Task: estimate the r2SCAN result for Hf2InRu (space group No. 123).
Answer: interband contribution to ε2 at 0.5 eV 23, interband contribution to ε2 at 0.75 eV 21, interband contribution to ε2 at 1 eV 18, interband contribution to ε2 at 1.25 eV 20, interband contribution to ε2 at 1.5 eV 28 and interband contribution to ε2 at 2 eV 26

Q: What does r2SCAN give for Ca2CuPt2 (space group No. 71)?
A: The interband contribution to ε2 at 0.5 eV is 21, the interband contribution to ε2 at 0.75 eV is 26, the interband contribution to ε2 at 1 eV is 30, the interband contribution to ε2 at 1.25 eV is 14, the interband contribution to ε2 at 1.5 eV is 16 and the interband contribution to ε2 at 2 eV is 10.